DFT results

At the r²SCAN+rVV10 level, FeZr6Cl14 in Cmce (at 300 K) shows a frequency below which heat is carried (50%) of 27 cm-1 and a frequency below which heat is carried (90%) of 54 cm-1. At the r²SCAN+rVV10 level, BiMgO2F in P4mm (at 600 K) shows a frequency below which heat is carried (50%) of 45 cm-1 and a frequency below which heat is carried (90%) of 367 cm-1. According to r2SCAN meta-GGA, TlPt2Se3 in P-3m1 (at 600 K) has a frequency below which heat is carried (50%) of 27 cm-1 and a frequency below which heat is carried (90%) of 144 cm-1. At the r2SCAN meta-GGA level, Eu2(CN2)Cl2 in C2/m (at 300 K) shows a frequency below which heat is carried (50%) of 43 cm-1 and a frequency below which heat is carried (90%) of 96 cm-1. At the r²SCAN+U level, Be3Mn4Ge3O12S in P-43n (at 300 K) shows a frequency below which heat is carried (50%) of 48 cm-1 and a frequency below which heat is carried (90%) of 101 cm-1. At the r²SCAN+rVV10 level, gallium(III) sulfide in I41md (at 300 K) shows a frequency below which heat is carried (50%) of 36 cm-1 and a frequency below which heat is carried (90%) of 113 cm-1. According to r²SCAN+U, cobalt(II) oxide in R-3m (at 600 K) has a frequency below which heat is carried (50%) of 120 cm-1 and a frequency below which heat is carried (90%) of 285 cm-1. At the r2SCAN meta-GGA level, SnW2O8 in P2/c (at 600 K) shows a frequency below which heat is carried (50%) of 49 cm-1 and a frequency below which heat is carried (90%) of 171 cm-1.